{"formula": "calcium magnesium oxide Ca2MgO3", "sg": "#71", "xc": "BLYP", "V/N [Å³/atom]": 13.0}
{"formula": "non-crystalline In0.6Sn0.4Ox", "xc": "r2SCAN+rVV10", "remark": "a learned potential made the glass", "density [g/cc]": 6.801, "modulus of elasticity [GPa]": 121.216, "average coordination number of the cations": 5.800, "bond length (mean) [Å]": 2.127, "per-atom formation energy [eV per atom]": -1.781}